Computed values

## Cr3O8 (space group C2/m)
r2SCAN+U+rVV10 results
antiferromagnetic-to-paramagnetic transition temperature: 4.6 K
mean-field ordering temperature: 11 K
θ_CW: -7.8 K

## Na3Sc(BO3)2 (space group P21/c), evaluated at temperature T = 300 K
r2SCAN meta-GGA results
cubic anharmonicity of the forces at classical thermal amplitudes as a percentage of the harmonic term: 15

## MgLa3O (space group Pmmm)
MS0 results
average DOS within approximately ±0.2 eV of the Fermi level: 0.930 states/eV per atom

## Ce4ThN5 (space group I4/m)
HSE06 hybrid DFT results
magnitude of the largest Ce magnetic moment within atomic spheres: 0.90 μ_B

## half-Heusler MgCuBi (space group F-43m)
HSE06 hybrid DFT results
calculated electronic band gap E_g with SOC included: 0.00 eV

## ZrSnS3(100) surface (space group Pnma), top layer Sn, then S (out of ZrS), S, Zr (out of ZrS) and S, from the bulk band edges
r2SCAN+rVV10 results
surface IP: 5.02 eV

## Fr2AgAmCl6 (space group Fm-3m)
r2SCAN+rVV10 results
average volume per atom: 31.3 A^3/atom

## Y6WO12 (space group R-3)
r2SCAN+rVV10 results
modulus of elasticity in shear: 75 GPa
Young's modulus E: 195 GPa

## LiTlNd2Mo4O16 (space group C2/c), V(Mo) center, Wyckoff position 8f (0.01, 0.25, 0.65)
r2SCAN with HSE06 band edges results
remark: 4f levels left out
(-1/-2) double acceptor level above the valence band: 1.76 eV
(-1/-2) double acceptor level below the conduction band: 2.06 eV
(-2/-3) triple acceptor level above the valence band: 1.99 eV
(-2/-3) triple acceptor level below the conduction band: 1.82 eV

## Al2TeSe2 (space group I41md), evaluated at temperature T = 300 K
r2SCAN+rVV10 results
median MFP of heat-carrying phonons: 170 nm
median phonon group velocity (heat-carrying modes): 1.9 km s⁻¹
median lifetime of the phonons responsible for heat conduction: 68 ps

## CaRh2SiP (space group I4mm)
r2SCAN meta-GGA results
average Ca Bader charge: 1.40 e
average Rh Bader charge: -0.65 e
average Si Bader charge: 0.63 e
average P Bader charge: -0.73 e

## Cu3GeSeS3 (space group Cm)
r2SCAN meta-GGA results
reflectance at a wavelength of 450 nm: 20 %
reflectance at a wavelength of 550 nm: 25 %
reflectance at a wavelength of 633 nm: 23 %
reflectance at a wavelength of 650 nm: 22 %